According to PBEsol, Mg₃TaPd₄ in P4/mmm, no. 123 has a C33 of 154.3 GPa, a C44 of 81.16 GPa, a Poisson's ratio νH in the Hill approximation of 0.303, a polycrystalline P-wave velocity of 4.711 km/s, a shear sound speed (polycrystalline) of 2.506 km/s and an elastic Debye temperature θD of 334.1 K.